r2SCAN+rVV10 predicts that KNaCu6S4 (space group P-3m1) has a total spin moment per formula unit of 0.00 μB.

DFT-r2SCAN gives the thallium lanthanum oxide TlLaO3 (space group P3m1, no. 156) a total spin moment per formula unit of 0.00 μB.

r2SCAN+rVV10 gives gallium sesquiselenide (space group I-4m2, no. 119) a total spin moment per formula unit of 0.00 μB.

r2SCAN+rVV10 predicts that Cu6W5S10Br6 (space group Cm, no. 8) has a total spin moment per formula unit of 0.00 μB.

DFT-r2SCAN gives the Np-Ir-Sn compound NpIrSn (space group Amm2, no. 38) a total spin moment per formula unit of 0.00 μB.

DFT-r2SCAN gives the Mn-Co-Zn compound Mn2CoZn2 (space group I4/mmm, no. 139) a total spin moment per formula unit of 0.00 μB.

r2SCAN+rVV10 predicts that GeSiAs2 (space group Cm, no. 8) has a total spin moment per formula unit of 0.00 μB.

DFT-r2SCAN predicts that the gadolinium gallium aluminum oxide Gd8GaAl7O24 (space group P-1, no. 2) has a total spin moment per formula unit of 0.00 μB.

DFT-r2SCAN predicts that BaGe2As2 (space group P42mc, no. 105) has a total spin moment per formula unit of 0.00 μB.

r2SCAN+rVV10 gives Ag16Cd7Mn2Sn7Te24S6I2 (space group Cm) (remark: the magnetic order is undecided) a total spin moment per formula unit of 0.00 μB.

r2SCANh predicts that Bi4SnSi5O18 (space group Pm) has a total spin moment per formula unit of 0.00 μB.

PBE0 gives the cesium erbium oxide CsErO2 (space group I-42d, no. 122) (remark: 4f moments left out) a total spin moment per formula unit of 0.00 μB.

WC predicts that the Mn-Co compound MnCo (space group Pm-3m, no. 221) has a total spin moment per formula unit of 4.01 μB.

rev-vdW-DF2 gives skutterudite PrRu4P12 (remark: 4f moments left out) a total spin moment per formula unit of 0.00 μB.

DFT-HSE06 gives LiBaPdAlS4 (space group I-4, no. 82) a total spin moment per formula unit of 0.00 μB.

DFT-PBEsol predicts that B2 TiCu (space group Pm-3m) has a total spin moment per formula unit of 0.85 μB.

OFR2 predicts that the titanium nitride Ti33N40 (space group P4/m, no. 83) has a total spin moment per formula unit of 0.00 μB.

WC predicts that the bismuth manganese aluminum oxide Bi2MnAlO6 (space group P4/mmm, no. 123) (remark: another spin order may be lower) has a total spin moment per formula unit of 3.58 μB.

DFT (LDA) gives uranium diarsenide (space group Pnma, no. 62) a total spin moment per formula unit of 1.92 μB.

DFT-PBE predicts that the Ti-Pd compound Ti2Pd3 (space group Cmcm, no. 63) has a total spin moment per formula unit of 0.00 μB.

DFT-r2SCAN gives the chromium manganese gallium carbide Cr2MnGaC (space group P4/mmm, no. 123) a total spin moment per formula unit of 0.00 μB.

MS-B86bl gives MnCo4Ga3 (space group Pmmm) (remark: doubtful) a total spin moment per formula unit of 4.92 μB.

r2SCANh gives SrCdSi2P4 (space group I-4, no. 82) a total spin moment per formula unit of 0.00 μB.

DFT-r2SCAN gives the Rb-K-Ga-Sn compound RbK7GaSn (space group P3m1, no. 156) a total spin moment per formula unit of 0.52 μB.